{"compound": "perovskite SrTaO2N", "space_group": "I4/mcm, no. 140", "method": "derived from a search for surface states (r2SCAN)", "remark": "the crystal distorts in a learned potential", "share of the crystal's semilocal gap that the face keeps [%]": 100}
{"compound": "chalcopyrite ZnSnP2", "method": "derived from a search for surface states (r2SCAN)", "remark": "may differ on a face or cut of like energy", "share of the crystal's semilocal gap that the face keeps [%]": 68}